Simulation summary

HSEsol run on CaMg8Hg3Se12 [P1] finished: unit cell volume = 649.9 Å³, number of atoms in the cell = 24
r2SCAN run on Pb2SnCdSe4 [Pm] finished: volume of the unit cell (8 atoms) = 255.0 Å³
r2SCAN+rVV10 run on YbNi2Ge2 [I4/mmm] finished: volume of the unit cell (10 atoms) = 156.6 Å³
r2SCAN run on K3Na3Ba2Sr4Ir18Ge18 [Cmm2] finished: conventional cell volume (96 atoms) = 1999 Å³
r2SCAN+rVV10 run on Gd4O5 [I4cm] finished: conventional cell volume = 1256 Å³, number of formula units Z = 8
r2SCAN run on Ti2Sn [P63/mmc] finished: unit cell volume (Z = 2) = 109.1 Å³, volume per atom = 18.19 Å³
PBEsol run on cubic perovskite barium titanium oxide finished: unit-cell volume = 62.67 Å³, number of atoms in the cell = 5
PBE run on α-gallium(III) nitride finished: cell volume V = 48.60 Å³, number of formula units Z = 2
MACE-MPA-0 (machine-learned potential) run on strontium zirconium oxide (SrZrO3) [Pnma] finished: unit-cell volume (Z = 4) = 287.3 Å³, volume per atom = 14.36 Å³
r2SCAN+rVV10 run on RbSbTe2 [C2/c] finished: unit cell volume = 684.0 Å³, number of formula units Z = 4, volume per atom = 42.75 Å³
r2SCAN run on HfSb2O6 [P3] finished: conventional cell volume = 124.1 Å³, number of atoms in the cell = 9
MACE-MPA-0 (machine-learned potential) run on LaRu3Si2 [P6/mmm] finished: conventional cell volume = 101.8 Å³, number of formula units Z = 1
r2SCAN run on rhodium monophosphide (RhP) [Pnma] finished: unit-cell volume (Z = 4) = 111.4 Å³
rigid-ion Morse (force field) run on TiSn2SiO8 [P-1] finished: conventional cell volume = 127.4 Å³, number of formula units Z = 1
PBE run on L12 PtNi3 [Pm-3m] finished: conventional cell volume = 48.82 Å³, number of formula units Z = 1
r2SCAN run on Ga7PAs6 [R3] finished: unit-cell volume (hexagonal axes) = 939.1 Å³, number of atoms in the cell = 42